* cubic CdSe (space group #216), positive charge carriers (holes): r2SCAN + SOC (remark: The undoped crystal's own electrons and holes change the coefficient by 10 μV/K or more up to 10¹⁸ per cm³ at 900 K, and the second set's often at heavier doping and lower temperature too. Those values hang on the gap, and on giving electrons and holes the same relaxation time. r2SCAN usually makes a gap too narrow. HSE06 gives these bands a gap of 1.39 eV) maximum S²σ/τ at 300 K for abs(S) ≥ 100 μV/K 6.6 ×10¹⁰ W/(m K² s), maximum S²σ/τ at 600 K for abs(S) ≥ 100 μV/K 26 ×10¹⁰ W/(m K² s)